Compound; Symmetry; Case; Theory; Cubic anharmonic force as a percentage of the harmonic force at classical thermal displacements; Percent of heat-carrying phonon scattering due to four-phonon processes; Percentage of lattice thermal conductivity from wave-like tunnelling
Ti2Ge3Si; C2221; 600 K; r²SCAN; 21; 7; 7
InMoO4; C2/c; at 600 K; r2SCAN+U; 20; 18; 25
Ge3O4; P42/mbc; at 600 K; r²SCAN; 20; 9; 13
Cr5B3; I4/mcm; at 300 K; r²SCAN; 11; 4; 1
gamma-eucryptite (LiAlSiO4); Pc; 600 K; r²SCAN; 20; 16; 25
CaLaAsSe; R3m; at 300 K; r2SCAN+rVV10; 17; 9; 1
Sr2ZnBiAs; Cmc21; 600 K; r2SCAN+rVV10; 28; 13; 17
Pr2SnS5; Pbam; 600 K; r²SCAN; 24; 26; 25